First-principles data

## Sb8Te9 (R-3m)
r²SCAN+rVV10 results
unit cell volume (hexagonal axes, Z = 3): 1666 Å³

## MnAu₄Sn intermetallic (P4/mmm)
r²SCAN results
conventional cell volume (6 atoms): 110.6 Å³
volume per atom: 18.44 Å³

## Ge₂SiN₄ (P2₁/m)
SevenNet-l3i5+D3(BJ) (machine-learned potential) results
cell volume: 164.6 Å³
number of atoms in the cell: 14
volume per atom: 11.76 Å³

## LaYRh₂In₄ intermetallic (C2/m)
PET-OMat-S (machine-learned potential) results
unit cell volume: 732.0 Å³
number of atoms in the cell: 32

## GaVC₂ (gallium vanadium carbide) (P3m1)
PBEsol results
conventional cell volume (8 atoms): 92.06 Å³

## spinel zinc iron oxide
r²SCAN+U results
conventional cell volume (56 atoms): 603.1 Å³

## AuNiIn (P63/mmc)
SevenNet-l3i5 (machine-learned potential) results
unit cell volume: 99.74 Å³
number of atoms in the cell: 6

## WMo3S8 (Imm2)
optB88-vdW results
conventional cell volume: 446.8 Å³
number of atoms in the cell: 24
volume per atom: 18.62 Å³

## YCuSe₂ (yttrium copper selenide) (R3̄m)
LDA results
unit-cell volume (hexagonal axes, Z = 3): 327.2 Å³

## δ1-molybdenum mononitride
r²SCAN results
unit cell volume (Z = 1): 20.23 Å³

## Al4BiSb3 (I4mm)
HSE06+D3(BJ) results
unit cell volume (Z = 2): 406.7 Å³

## Sr₂BiNbO₆ (strontium bismuth niobium oxide) (C2/m)
PBEsol results
unit-cell volume (Z = 2): 292.2 Å³

## SiO2 (Cc)
PBE results
unit cell volume (Z = 8): 379.3 Å³

## LaTiVO₆ (lanthanum titanium vanadium oxide) (P1̄)
r²SCAN results
cell volume V: 1012 Å³
number of formula units Z: 8

## Cs₂CaBr₄ (cesium calcium bromide) (I4/mmm)
HSEsol results
unit cell volume (14 atoms): 562.2 Å³

## Ca₂MgO₃ (calcium magnesium oxide) (P3̄m1)
r²SCAN results
unit cell volume (Z = 1): 73.50 Å³
volume per atom: 12.25 Å³

## Li2HfCl6 (P-31m)
PET-OMAD-S+D3(BJ) (machine-learned potential) results
cell volume (9 atoms): 186.6 Å³
volume per atom: 20.73 Å³

## CsRb₂SrBr₅ (cesium rubidium strontium bromide) (Immm)
r²SCAN+rVV10 results
volume of the unit cell: 764.3 Å³
number of atoms in the cell: 18

## rock-salt niobium(IV) carbide (Fm3̄m)
PBE results
cell volume (Z = 4): 90.39 Å³

## manganese tungsten oxide (P2/c)
PBE0 results
volume of the conventional unit cell (Z = 2): 139.1 Å³

## AlGa₅N₃P₃ (P3m1)
PET-MAD-S 1.6 (machine-learned potential) results
unit cell volume: 184.8 Å³
number of atoms in the cell: 12

## AlInPSb (R3m)
PBEsol results
unit cell volume (hexagonal axes): 326.5 Å³
number of formula units Z: 3

## Au₂CuGe₃ (gold copper germanide) (P3̄m1)
MACE-MPA-0 (machine-learned potential) results
cell volume: 226.3 Å³
number of atoms in the cell: 12

## ZrTe2 (P-3m1)
LDA results
cell volume: 83.02 Å³
number of formula units Z: 1

## SrMgMnPt₂ intermetallic (I4̄m2)
BLYP results
remark: not the ground state
unit cell volume (Z = 2): 221.6 Å³

## V₄TaCN₄ (P3m1)
r²SCAN results
volume of the unit cell: 91.33 Å³
number of formula units Z: 1

## CoPd₂Si₆ (cobalt palladium silicide) (Immm)
PET-OMat-S (machine-learned potential) results
unit cell volume: 268.9 Å³
number of formula units Z: 2

## SnMo2Se5 (P21/c)
r²SCAN+rVV10 results
cell volume: 726.4 Å³
number of atoms in the cell: 32

## Nb₂PtPd intermetallic (P4/mmm)
optB88-vdW results
unit cell volume: 65.65 Å³
number of formula units Z: 1

## NaCd intermetallic (Fd3̄m)
r²SCAN results
unit-cell volume: 383.2 Å³
number of atoms in the cell: 16
volume per atom: 23.95 Å³

## InScZnSSe₃ (P1)
PBEsol results
unit cell volume (Z = 1): 181.4 Å³

## LaScNiP₂ (lanthanum scandium nickel phosphide) (P3̄m1)
r²SCAN results
unit-cell volume (10 atoms): 190.7 Å³